DFT results

formula & symmetry & theory & result \\
\hline
Zr2TaSe4Te2 & P3m1 & SCAN+rVV10 & cell volume V 242.8 Å³; number of atoms in the cell 9 \\
Cu (copper) & Fm-3m & EAM (force field) & cell volume V (4 atoms) 47.24 Å³ \\